{"formula": "TiCu3Te4", "sg": "P-43m", "xc": "r2SCAN+rVV10", "net magnetic moment per formula unit [μB]": 0.00}
{"formula": "C10H8Cl2N2OSV", "sg": "P-1", "xc": "r2SCAN+rVV10", "net magnetic moment per formula unit [μB]": 0.00}
{"formula": "Ba2Ta6O21Te2", "sg": "C2/m", "xc": "DFT (r2SCAN)", "net magnetic moment per formula unit [μB]": 0.00}
{"formula": "Al5FePdSr", "sg": "Imm2", "xc": "vdW-DF2", "net magnetic moment per formula unit [μB]": 1.44}